crystal	theory	remark	phonon thermal conductivity at room temperature [W m⁻¹ K⁻¹]
amorphous Fe64Mo13B23 (at.%)	r²SCAN	a learned potential made the glass; this method failed its lab check	0.80
amorphous Co41B24P20Fe15	r²SCAN	a learned potential made the glass; this method failed its lab check	0.78